First-principles data

CaCrP2O7 (P-1), at 600 K by r²SCAN+U → median speed of heat-carrying phonons along the lowest-κ direction 1.7 km s⁻¹, median τ of heat-carrying phonons along the direction of lowest κ 1.9 ps
Mg2Si(110) [Fm-3m] covered by CrN(100) [Fm-3m] by r²SCAN+rVV10 → ideal work of separation (W_sep) 1.18 J m⁻², shortest nearest-neighbour distance across the interface 1.85 angstrom, dipole-induced potential shift at the interface 0.141 eV
amorphous HfAl2O5, interstitial H, mean over sites by HSE06 (remark: this method failed its lab check; a learned potential made the glass; the carrier often lies away from the defect) → donor level (0/+) above E_v 5.11 eV, donor level (0/+) below E_c 0.62 eV, acceptor level (−/0) above E_v 2.83 eV, acceptor level (−/0) below E_c 2.90 eV
K2InAs2 (C2/m, #12) by r²SCAN+rVV10 → L* value 63, a* value 1, yellowness (b*) -2, C*_ab 2
BaYAu2 (P4/mmm) by PET-OMat-S (machine-learned potential) (remark: without LO-TO splitting) → highest Γ-point phonon frequency 127 cm⁻¹
orthorhombic Ca2Si by HSE06+SOC → Seebeck coefficient S (undoped, DOS scattering, 600 K) -406 μV/K, Seebeck coefficient S (undoped, DOS scattering, 900 K) -251 μV/K
Sc4In3Si (Pmm2, #25) by r2SCAN → heat of formation -0.50 eV atom⁻¹
RuAsO4 (I41md, #109), substitutional S on the O site (next to 2 As and 1 Ru), substitution level 1/16 by HSE06 (remark: doubtful: it includes the strain energy of another functional's geometry) → energy of substitution 3.18 eV
C8H8N4O2S (Cc, #9) by r²SCAN+rVV10 → nitrogen 2p occupation number per atom 3.3, occupied N 2p band centre relative to the VBM -4.54 eV, sulfur 3p occupation number per atom 1.7, occupied S 3p band centre relative to the VBM -6.70 eV
Cu3GeSe4 (I-42m, #121) by linear response in r²SCAN → λ 0.25
LiGdHg7Zn7Se8S8 (Cm), (201) surface by r²SCAN+rVV10 → specific surface energy 0.55 J m⁻²
YInSe2 (R3m, #160) by PBEsol (remark: doubtful: the gap is so narrow that the bands may be inverted) → harmonic mean of the directional hole effective masses 0.211 m_0
PbCuO2 (Cmmm) by PBEsol (remark: without LO-TO splitting) → highest Γ-point phonon frequency 499 cm⁻¹
SnWO4 (P213), (201) surface, ending in O over O, Sn (out of SnO), O (out of SnO) and SnW by r2SCAN → specific surface energy 0.24 J m⁻²
LaPtCrO6 (P-31c) by r2SCAN → compression modulus 151 GPa
Sr4V4O11 (Pm, #6) by r²SCAN+U → stiffness matrix element C46 20.7 GPa
Ag(111)/WSe2 monolayer contact by r²SCAN+rVV10 → unrelaxed work of separation W_sep 0.624 J m⁻², vertical distance between the monolayer and the surface 2.85 angstrom, contact work function 4.56 eV, ΔE_vac on adding the sheet -0.547 eV
Na6AlF12 (R-3, #148) by r2SCAN → VBM offset between the two spin channels 0.02 eV, opposite-spin conduction band edge above the CBM 6.52 eV
YVS4 (P-1, #2) by r²SCAN+rVV10 → atomic volume 24.4 Å³/atom
C20H14N2O8 (P-1, #2), substitutional S on the O site, Wyckoff position 2i (0.01, 0.84, 0.11), chemical potentials set by the decomposition products by r²SCAN+rVV10 with HSE06 band edges → formation energy with the Fermi level at midgap 0.39 eV
AlB2 (P6/mmm), -1% uniaxial strain along [0001] by MACE-MPA-0 (machine-learned potential) → atomic volume 8.4 Å³/atom
Nb2V3Rh (P63/mmc), Ta substituting for Nb, 1 in 12 by r2SCAN → length of lattice vector a 5.008 angstrom, cell length c 8.349 angstrom, average bond length at the dopant site (16 nearest neighbors) 2.983 angstrom, lattice volume change on a per-atom basis -0.094 %
Sm5O4(SeO3)2Cl3 (C2/m, #12) by r²SCAN shifted to the HSE06 gap → index of refraction at 589 nm for light polarized 27° from the c-axis 1.87, index of refraction for b-polarized light (589 nm) 1.93, refractive index at 589 nm in a direction 27° from the a axis 1.98
MgAlON (Pca21, #29) by r2SCAN (remark: signs depend on the cell's orientation) → r33^ion -1.74 pm/V, r23^ion 0.84 pm/V, r13^ion 0.92 pm/V, r42^ion 0.64 pm/V, r51^ion 0.66 pm/V
SnV2O5 (C2/c, #15) by r²SCAN+U+rVV10 → heat of formation -2.30 eV atom⁻¹
Li5Pt2H9 (I4/mcm, #140), conduction electrons by r²SCAN+SOC (remark: The undoped crystal's own electrons and holes change the coefficient by 10 μV/K or more up to 10¹⁸ per cm³ at 300 K, up to 10¹⁹ at 600 K and up to 10²⁰ at 900 K, and the second set's often at heavier doping and lower temperature too. Those values hang on the gap, and on giving electrons and holes the same relaxation time. r2SCAN usually makes a gap too narrow. HSE06 gives these bands a gap of 0.78 eV) → maximum PF/τ at 300 K 2.9 ×10¹⁰ W/(m K² s), maximum PF/τ at 600 K 8.0 ×10¹⁰ W/(m K² s), maximum PF/τ at 900 K 14 ×10¹⁰ W/(m K² s)
Ca3NiAl3Si2 (P-62m, #189) by PBEsol → Voigt–Reuss–Hill shear modulus 53.79 GPa, VRH Young's modulus 129.8 GPa, elastic stiffness constant C11 129.9 GPa, elastic stiffness constant C12 37.68 GPa, elastic stiffness constant C13 48.73 GPa, elastic stiffness constant C33 133.1 GPa
largely disordered Al3Zr/Al2O3 gate stack, with 7 interfacial O atoms per nm² by r²SCAN with HSE06 band edges (remark: a learned potential made the glass; doubtful) → Φ_Bp 5.106 eV
Ba2AgZn3 (Fmmm, #69), substitutional Cd on the Ag site, substitution level 1/4 by LDA → electronic DOS in a window of about ±0.4 eV centered on the Fermi energy 0.642 states/eV per atom
SiTe2 (P-3m1, #164) by vdW-DF-cx → mass density 5.85 g cm⁻³, formation energy ΔE_cp relative to the most competing phases 44 meV per atom, density of states at the Fermi level 0.55 per eV per atom; vs observed: SiTe2 (phase not stated): density 4.39 g/cm³
Gd3Mg3CuAl2 (P-62m, #189) by r2SCAN → absolute value of eQV_zz/h at the magnesium nucleus 0.511 MHz, highest pure quadrupole resonance frequency of magnesium 0.138 MHz, electric field gradient (EFG) V_zz at copper nuclei -0.36 ×10²¹ V/m², η_Q(Cu) 0.77, absolute value of eQV_zz/h at the copper nucleus 1.92 MHz, highest pure quadrupole resonance frequency of copper 1.05 MHz
Sr2GaGeAs (P21/m, #11) by r²SCAN+rVV10 → Fermi-level DOS projected onto As 4p orbitals (per eV per As atom) 0.008